Simulation summary

crystal; space group; case; functional; remark; result; lab value
Al3Pd2Ac; #191; -; r2SCAN meta-GGA; -; "Pd–Al nearest-neighbor distance 2.68 Å; Ac–Pd nearest-neighbor distance 3.23 Å"; -
CoPd4Pt4; I4/mmm; -; r2SCAN meta-GGA; -; "shear modulus G 76.8 GPa; modulus of elasticity 206 GPa; transverse contraction ratio 0.34; D_calc 15.8 g cm⁻³; incompressibility K 217 GPa; universal elastic anisotropy (A_U) 0.74"; -
Ce3SbTe2; P-3m1; -; r2SCAN+rVV10; -; atomic volume 33 A^3/atom; -
Cu3AsTe4; #121; -; DFT (PBEsol); -; formation energy 0.0 eV per atom; -
Sr3Ga3N5; P-1; -; r2SCAN shifted to the HSE06 gap; -; "calculated absorption threshold measured from the band-gap energy 0.13 eV; absorption threshold for vertical transitions at α = 10 μm⁻¹ 3.78 eV; direct absorption coefficient at 589 nm 0.00 per μm; ideal solar conversion efficiency of a 0.5 micron thick PV cell without phonon-assisted absorption 9.2 %"; -
Er3CuSiS7; P63; -; r2SCAN meta-GGA; 4f levels left out; "E_hull 0.0 meV per atom; D_calc 5.77 g cm⁻³"; density 5.785 g/cm³ (hexagonal, calculated from X-ray cell)
In4Sc3La2; #14; -; r2SCAN meta-GGA; -; atomic volume 28 A^3/atom; -
bixbyite indium(III) oxide; -; Zn_In–V_In complex; PBE0; Zn_In–v_In(-4) may not be converged; metastable transition level (3-/4-) above E_v 2.91 eV; -
Sc4BiTe3; #139; -; r2SCAN+rVV10; -; atomic volume 26 A^3/atom; -
In2RhNd; #63; -; r2SCAN+rVV10; 4f moments left out; magnetic moment 0.0 μB/atom; -
LiSrTmCl6; P-31c; -; r2SCAN+rVV10; -; "Li–Cl nearest-neighbor distance 2.56 Å; Tm–Cl nearest-neighbor distance 2.59 Å; Sr–Cl nearest-neighbor distance 2.89 Å"; -
TaCrGaC; P-3m1; -; r2SCAN meta-GGA; -; "antiferromagnetic ordering temperature 725 K; mean-field estimate of the ordering temperature 1220 K; width of the magnon spectrum 420 meV"; -
neodymium disulfide; #14; -; HSE06 hybrid DFT; 4f levels left out; calculated smallest direct band-gap energy E_g,dir 1.74 eV; -
cubic PbTiO3 (110) covered by tetragonal CuInS2 (110); -; -; r2SCAN+rVV10; -; "shortest film–substrate distance 2.21 Å; interface dipole barrier 1.15 eV"; -
ordered Mg0.25Zn0.75O; #8; Li_Zn defect, lattice site 2a (0.25 0 0.91), growth environment most favourable for its incorporation; r2SCAN with HSE06 band edges; further charges may be stable; "formation energy E_f of the defect with charge +1 for a Fermi level at the top of the valence band 2.26 eV; formation energy E_f of the defect with charge 0 for a Fermi level at the top of the valence band 1.62 eV; formation energy E_f of the defect with charge -1 for a Fermi level at the top of the valence band 2.31 eV"; -
cesium cobaltinitrite; #202; -; r2SCAN+U; -; "average Bader charge of Cs 0.93 e; average Bader charge of Co 1.24 e; average Bader charge of N 0.48 e; average Bader charge of O -0.57 e"; -
H8CdCuO4Cl4; #2; neutral V_H defect (site 3 of 4), 36-atom supercell, referenced to the pure elements; HSE06 hybrid DFT; doubtful: it includes the strain energy of another functional's geometry; ΔE_f 3.2 eV; -
BiAg2RaSb; #129; -; r2SCAN+rVV10; -; atomic volume 29 A^3/atom; -
CuRh2La2; #71; -; r2SCAN meta-GGA; -; "position of the reflectivity dip 520 nm; reflectance at the dip 48 %"; -
ordered Mg0.25Zn0.75Se; #215; Li_Mg defect, under the most favorable growth conditions for the defect; r2SCAN with HSE06 band edges; further charges may be stable; "formation energy E_f of the defect with charge +1 for a Fermi level at the top of the valence band 0.99 eV; formation energy E_f of the defect with charge 0 for a Fermi level at the top of the valence band 0.94 eV; formation energy E_f of the defect with charge -1 for a Fermi level at the top of the valence band 1.37 eV"; -
Ag2S3; #43; -; HSE06 hybrid DFT; -; "calculated smallest direct band-gap energy E_g,dir 2.23 eV; calculated E_g (with SOC) 2.21 eV; D_calc 4.04 g cm⁻³; signed distance to the hull of all other phases (positive above) 59 meV per atom"; -
aluminium chloride; #12; T/K = 600; r2SCAN+rVV10; -; "ω at 50% κ_ph accumulation 64 cm-1; ω at 90% κ_ph accumulation 181 cm-1"; -
Cd2RbCsSb2; #99; -; DFT (PBEsol); -; "density of states N(E) averaged over approximately E_F ± 0.4 eV 0.110 states/eV per atom; Hill shear modulus 10.37 GPa; VRH-averaged elastic modulus E 26.46 GPa; stiffness matrix element C11 43.55 GPa; stiffness matrix element C12 10.00 GPa; stiffness matrix element C13 12.34 GPa"; -
Li2MnP4O12; Pnma; -; r2SCAN+U; -; "number of 3d electrons per manganese atom in filled states 5.1; Mn 3d-band center vs. VBM (occupied states) -1.73 eV; number of 3p electrons per phosphorus atom in filled states 1.1; P 3p-band center vs. VBM (occupied states) -6.73 eV; number of 2p electrons per oxygen atom in filled states 4.9; O 2p-band center vs. VBM (occupied states) -4.22 eV"; -